First-principles data

According to r2SCAN, intermetallic ZnGa4Al4 (No. 139) has a reflectance (450 nm) of 92 %, a reflectance (550 nm) of 92 %, a reflectance (633 nm) of 92 % and a reflectance (650 nm) of 92 %.